DFT results

Crystal & Symmetry & Functional & Result \\
\hline
C8H8N2Se & #14 & r2SCAN+rVV10 & unit cell volume 766.1 Å³; number of atoms in the cell 76; volume per atom 10.08 Å³ \\
Cr2C & #140 & r2SCAN-L & unit cell volume 107.1 Å³; number of formula units Z 4; volume per atom 8.925 Å³ \\
ScIn3Al2N6 & #8 & r²SCAN & unit cell volume (Z = 2) 325.3 Å³ \\
In5Al2GaTe8 & C2 & PET-OMat-S (machine-learned potential) & unit cell volume 1042 Å³; number of atoms in the cell 32 \\
C12H22CaO14 & #5 & r2SCAN+rVV10 & unit cell volume 789.9 Å³; number of atoms in the cell 98; volume per atom 8.060 Å³ \\
RbFe2Cl8 & #12 & r2SCAN+U+rVV10 & unit cell volume 634.9 Å³; number of atoms in the cell 22 \\
Sc2S3 & #71 & r²SCAN & unit cell volume 216.2 Å³; number of formula units Z 2; volume per atom 21.62 Å³ \\
SrCa2CdO4 & #65 & r2SCAN+rVV10 & unit cell volume 227.5 Å³; number of formula units Z 2; volume per atom 14.22 Å³ \\
NbN & Fm-3m & LDA & unit cell volume (8 atoms) 82.64 Å³ \\
PbSnSTe & #160 & PET-OMat-S (machine-learned potential) & unit cell volume (hexagonal axes) 359.9 Å³; number of formula units Z 3 \\
HfTi3Ir4GeSb3 & #115 & r²SCAN & unit cell volume (Z = 1) 230.5 Å³; volume per atom 19.21 Å³ \\
ordered Sc2Se1.5Te1.5 & #10 & MACE-MPA-0+D3(BJ) (machine-learned potential) & unit cell volume 258.5 Å³; number of atoms in the cell 10; volume per atom 25.85 Å³ \\